1. VH2 (111)/AlPO4 (0001): r2SCAN+rVV10 with HSE06 band edges (remark: this method failed a lab check: a barrier's change between two metals on one substrate) n-SBH 2.71 eV, p-SBH 5.13 eV
2. Ta2Ni in contact with GaSb (110): r2SCAN with HSE06 band edges (remark: this method failed its lab check) n-SBH 0.38 eV, p-SBH 0.16 eV
3. Cmcm HfSi2(010) on Cmcm AgCuS(010): r2SCAN+rVV10 with HSE06 band edges (remark: this method failed a lab check: a barrier's change between two metals on one substrate) n-SBH 0.77 eV, p-SBH 0.35 eV
4. Ir(001) on ZrSiO4(101) (zircon structure): r2SCAN+rVV10 with HSE06 band edges n-SBH 3.13 eV
5. YSb (100)/KNO3 (11-20): r2SCAN+rVV10 with HSE06 band edges (remark: this method failed a lab check: a barrier's change between two metals on one substrate) n-SBH 0.496 eV, p-SBH 4.56 eV
6. Pd3B in contact with AlGaN2 (0001): r2SCAN with HSE06 band edges (remark: this method failed its lab check) n-SBH 1.96 eV, p-SBH 2.23 eV
7. Si0.8Ga0.2O1.9/4H-SiC: r2SCAN with hybrid band edges (remark: a learned potential made the glass; this method failed a lab check: barrier for electrons) conduction-band offset ΔE_c (barrier for electrons) 2.032 eV
8. Hf in contact with AlSb (110): r2SCAN with HSE06 band edges (remark: this method failed a lab check: a barrier's change between two contacts on one III–V crystal; this method failed a lab check: a barrier's change between two nitrides or other such compounds on Si or Ge) n-SBH 0.660 eV, p-SBH 0.911 eV
9. B0.7Hf0.3ON0.43/GaN: r2SCAN with hybrid band edges (remark: a learned potential made the glass; this method failed a lab check: barrier for electrons) conduction-band offset ΔE_c (barrier for electrons) 2.742 eV
10. bcc W (110)/CuInSe2 (101): r2SCAN+rVV10 with HSE06 band edges (remark: this method failed a lab check: a barrier's change between two metals on one substrate) n-SBH 8.37e-05 eV, p-SBH 0.741 eV
11. Y2BiO2 (103)/Ba3Nb2O8 (01-12): r2SCAN+rVV10 with HSE06 band edges (remark: this method failed a lab check: a barrier's change between two metals on one substrate) n-SBH 1.91 eV, p-SBH 4.28 eV
12. Fm-3m VN(100) on Fm-3m NiO(100): r2SCAN+rVV10 with HSE06 band edges (remark: this method failed a lab check: a barrier's change between two metals on one substrate) n-SBH 1.58 eV, p-SBH 3.05 eV
13. Rh2Sn in contact with AlN (0001): r2SCAN with HSE06 band edges (remark: this method failed its lab check) n-SBH 2.51 eV, p-SBH 3.10 eV
14. Ti3AlC2 in contact with ZnSe (110): r2SCAN with HSE06 band edges (remark: this method failed its lab check) n-SBH 0.56 eV, p-SBH 1.73 eV
15. Cmcm LaRh(001) on I41/a SrZnF4(001): r2SCAN+rVV10 with HSE06 band edges (remark: this method failed a lab check: a barrier's change between two metals on one substrate) n-SBH 1.86 eV, p-SBH 5.79 eV
16. Ru2Si on BAs(001): r2SCAN with HSE06 band edges (remark: this method failed a lab check: a barrier's change between two contacts on one III–V crystal; this method failed a lab check: a barrier's change between two nitrides or other such compounds on Si or Ge) n-SBH 1.41 eV, p-SBH 0.35 eV
17. NiMnSb (100)/CdTe (100): r2SCAN+rVV10 with HSE06 band edges (remark: this method failed a lab check: a barrier's change between two metals on one substrate) n-SBH 0.747 eV, p-SBH 0.544 eV
18. TiH2 (101)/Sr2PdO3 (001): r2SCAN+rVV10 with HSE06 band edges (remark: this method failed a lab check: a barrier's change between two metals on one substrate) n-SBH 0.43 eV, p-SBH 1.60 eV
19. RuO2 (100)/MgO (100), lattice match 2: r2SCAN+rVV10 with HSE06 band edges (remark: this method failed a lab check: a barrier's change between two metals on one substrate) n-SBH 4.47 eV, p-SBH 2.22 eV
20. ScSi on InAlAs2(110): r2SCAN with HSE06 band edges (remark: this method failed a lab check: a barrier's change between two contacts on one III–V crystal; this method failed a lab check: a barrier's change between two nitrides or other such compounds on Si or Ge) n-SBH 0.27 eV, p-SBH 1.09 eV
21. Hf0.8Al0.2O1.9/InP: r2SCAN with hybrid band edges (remark: a learned potential made the glass; this method failed its lab check) conduction-band offset ΔE_c (barrier for electrons) 2.784 eV, valence-band offset ΔE_v (barrier for holes) 2.277 eV
22. monolayer MoSSe (S side down) on Zn(0001): r2SCAN+rVV10 with HSE06 band edges (remark: this method failed a lab check: a barrier's change between two contacts, against spectra) n-SBH 0.226 eV, p-SBH 1.721 eV
23. Cmcm TiSi2(010) on C2/c Nb2O5(111): r2SCAN+rVV10 with HSE06 band edges (remark: this method failed a lab check: a barrier's change between two metals on one substrate) n-SBH 0.48 eV, p-SBH 3.63 eV
24. P63/mmc Ho(10-11) on P3221 CaIr2P2(10-10): r2SCAN+rVV10 with HSE06 band edges (remark: this method failed a lab check: a barrier's change between two metals on one substrate; 4f levels left out) n-SBH 0.39 eV, p-SBH 0.28 eV
25. YZn (100)/BaCO3 (101): r2SCAN+rVV10 with HSE06 band edges (remark: this method failed a lab check: a barrier's change between two metals on one substrate) n-SBH 0.646 eV, p-SBH 5.62 eV
26. Mg (10-10)/B (01-12): r2SCAN+rVV10 with HSE06 band edges (remark: this method failed a lab check: a barrier's change between two metals on one substrate) n-SBH 1.35 eV, p-SBH 0.701 eV
27. PtSb in contact with Si (001): r2SCAN with HSE06 band edges (remark: this method failed its lab check) n-SBH 0.75 eV, p-SBH 0.37 eV
28. ML MoTe2/Mo (110) interface: r2SCAN+rVV10 with HSE06 band edges (remark: this method failed a lab check: a barrier's change between two contacts, against spectra) n-SBH 0.632 eV, p-SBH 0.744 eV
29. BaF2 (110) (fluorite structure)/Mo (110) interface: r2SCAN+rVV10 with HSE06 band edges n-SBH 2.70 eV
30. ScSi in contact with InP (001): r2SCAN with HSE06 band edges (remark: this method failed a lab check: a barrier's change between two contacts on one III–V crystal; this method failed a lab check: a barrier's change between two nitrides or other such compounds on Si or Ge) n-SBH 0.202 eV, p-SBH 1.13 eV
31. La4Rh3 in contact with Si (111): r2SCAN with HSE06 band edges (remark: this method failed its lab check) n-SBH 0.28 eV, p-SBH 0.84 eV
32. Im-3m Nb(110) on Fd-3m CoAl2O4(110): r2SCAN+rVV10 with HSE06 band edges (remark: this method failed a lab check: a barrier's change between two metals on one substrate) n-SBH 2.22 eV, p-SBH 2.87 eV